Computed values

Crystal & Functional & Remark & Result \\
\hline
CuGaO$_{2}$ (01$\bar{1}$2) [R$\bar{3}$m]/PbSe (100) [Fm$\bar{3}$m] & r2SCAN+rVV10 & - & work of separation (WoS) 0.700 J/m2; shortest distance across the interface 2.69 Å; dipole potential step across the interface 0.572 eV \\
ThOS (001) [P4/nmm]/SrTiO$_{3}$ (100) [Pm$\bar{3}$m], coincidence cell 2 & r2SCAN+rVV10 & - & work of separation (WoS) 0.749 J/m2; shortest distance across the interface 2.09 Å; dipole potential step across the interface 0.571 eV \\
Pt$_{3}$Te$_{4}$ (0001) [R$\bar{3}$m]/LaCuOS (001) [P4/nmm] & r2SCAN+rVV10 & this method failed a lab check: work of separation & work of separation (WoS) 0.87 J/m2 \\
RbLuS$_{2}$ (0001) [R$\bar{3}$m]/Ag$_{3}$PSe$_{4}$ (010) [Pmn2$_{1}$] & r2SCAN+rVV10 & - & work of separation (WoS) 0.338 J/m2; shortest distance across the interface 3.54 Å; dipole potential step across the interface -2.71 eV \\
Lu$_{2}$O$_{3}$ (110) [Ia$\bar{3}$]/AlInAs$_{2}$ (112) [P$\bar{4}$m2] [zincblende (110)] & r2SCAN+rVV10 & - & work of separation (WoS) 0.85 J/m2; shortest distance across the interface 1.78 Å; dipole potential step across the interface -1.59 eV \\
R-3m RbLaS2(10-14) on I-42d CuPN2(101) & r2SCAN+rVV10 & - & work of separation (WoS) 1.67 J/m2; shortest distance across the interface 2.17 Å; dipole potential step across the interface -0.853 eV \\
P-3m1 PdTe2(0001) on I-42d CdGeAs2(110) & r2SCAN+rVV10 & this method failed a lab check: work of separation & work of separation (WoS) 0.503 J/m2 \\
CaPtF$_{6}$ (01$\bar{1}$2) [R$\bar{3}$]/AlF$_{3}$ (10$\bar{1}$1) [R$\bar{3}$c] & r2SCAN+rVV10 & - & work of separation (WoS) 0.75 J/m2; shortest distance across the interface 1.83 Å; dipole potential step across the interface -2.15 eV \\
Pm-3m BaNbO3(110) on P4/mbm Hf3Si2(110) & r2SCAN+rVV10 & - & work of separation (WoS) 2.67 J/m2; shortest distance across the interface 2.03 Å; work function of the film minus that of the substrate -1.04 eV \\
PrOCl (001) [P4/nmm]/MgSe (100) [Fm$\bar{3}$m] & r2SCAN+rVV10 & - & work of separation (WoS) 0.224 J/m2; shortest distance across the interface 3.28 Å; dipole potential step across the interface -0.121 eV \\
In (001) [I4/mmm]/Nb$_{3}$S$_{4}$ (10$\bar{1}$0) [P6$_{3}$/m] & r2SCAN+rVV10 & - & work of separation (WoS) 1.31 J/m2; shortest distance across the interface 2.99 Å; work function of the film minus that of the substrate 0.389 eV \\
TiO (001) [C2/m]/ZrRu (111) [Pm$\bar{3}$m] & r2SCAN+rVV10 & - & work of separation (WoS) 3.30 J/m2; shortest distance across the interface 2.32 Å; work function of the film minus that of the substrate -1.19 eV \\
YSb (100) [Fm$\bar{3}$m]/RuAl$_{2}$ (111) [Fddd] & r2SCAN+rVV10 & this method failed a lab check: work of separation & work of separation (WoS) 1.30 J/m2 \\
BaTiO$_{3}$ (11$\bar{2}$0) [R3m]/SrSnO$_{3}$ (001) [Pnma] & r2SCAN+rVV10 & - & work of separation (WoS) 2.94 J/m2; shortest distance across the interface 2.02 Å; dipole potential step across the interface -0.41 eV \\
V-terminated A15-type V$_{3}$Si (111) with a Li (110) overlayer & r2SCAN+rVV10 & - & interfacial cleavage energy 1.86 J/m2; angle of contact 0 degrees; interface spacing 1.66 Å \\
C-terminated tungsten carbide-type WC (0001) with a CoAl (110) overlayer & r2SCAN+rVV10 & - & interfacial cleavage energy 5.83 J/m2; metal–substrate work of adhesion W$_{a}$ (not exceeding 2σ_metal) 5.35 J/m2; angle of contact 0 degrees; interface spacing 1.35 Å \\